DFT results

When rhombohedral Y2Fe17N3 (R-3m) is calculated with r2SCAN, the Y-4d N(EF) per eV per Y atom is 0.32, the Fe-3d N(EF) per eV per Fe atom is 0.34 and the N-2p N(EF) per eV per N atom is 0.26.